Calculated properties

r2SCAN meta-GGA predicts that Zr4RuIr3 [#139] has an interband ε2 (3 eV) of 15 and an interband ε2 (5 eV) of 12.